compound & space group & case & functional & frequency below which heat is carried (50%) [cm-1] & frequency below which heat is carried (90%) [cm-1] \\
\hline
BaSiN$_2$ & Cmce, #64 & at 300 K & r²SCAN & 63 & 403 \\
Te$_2$SeO$_7$ & Pmn2$_1$, #31 & at 300 K & r2SCAN+rVV10 & 39 & 202 \\
MnSc2O4 & Fd-3m & at 600 K & r2SCAN+U & 71 & 219 \\
Li2Co(SO4)2 & P21/c & at 300 K & r2SCAN+U & 66 & 161 \\
Rb$_4$La$_3$YS$_8$ & R-3m, #166 & at 600 K & r2SCAN+rVV10 & 41 & 95 \\
NiIn$_2$SnO$_6$ & R3, #146 & at 600 K & r2SCAN+U & 61 & 172 \\
TiSe5 & Cmcm & at 300 K & r2SCAN+rVV10 & 50 & 118 \\
ordered CuGaTe$_{1.5}$S$_{0.5}$ & C2, #5 & at 300 K & r2SCAN+rVV10 & 38 & 71 \\
rhombohedral LaAlO$_3$ & R-3c, #167 & at 300 K & r²SCAN & 208 & 466 \\
MgCr$_2$O$_4$ & Fd-3m, #227 & at 600 K & r2SCAN+U & 92 & 233 \\
NaNd(SO$_4$)$_2$ & P-1, #2 & at 300 K & r²SCAN & 49 & 157 \\
FeAl$_2$Se$_3$S & P1, #1 & at 300 K & r²SCAN & 41 & 87 \\
SrFe3(PO4)3 & Imma & at 600 K & r2SCAN+U & 59 & 275 \\
ZrTeSe4 & P2/m & at 300 K & r2SCAN+rVV10 & 30 & 89 \\
wollastonite-2M (CaSiO$_3$) & - & at 600 K & r²SCAN & 68 & 300 \\
LuCuS$_2$ & Pnma, #62 & at 300 K & r²SCAN & 36 & 102 \\
La2Ta3O8S2 & Pnnm & at 600 K & r²SCAN & 47 & 241 \\
Cs$_2$Li$_2$GeO$_4$ & P-1, #2 & at 300 K & r²SCAN & 34 & 190 \\
Sr$_3$MgGeN$_4$ & Pnna, #52 & at 600 K & r²SCAN & 53 & 224 \\
Mn3TeO6 & R-3 & at 300 K & r2SCAN+U & 62 & 139 \\
Ca2ScTaO6 & P21/m & at 300 K & r²SCAN & 75 & 281 \\
BeSiAsP & I2$_1$2$_1$2$_1$, #24 & at 600 K & r²SCAN & 80 & 178 \\
Sr$_2$Bi$_2$O$_5$ & P2$_1$/m, #11 & at 300 K & r²SCAN & 34 & 116 \\
MgMnN2 & R-3m & at 300 K & r²SCAN & 167 & 341 \\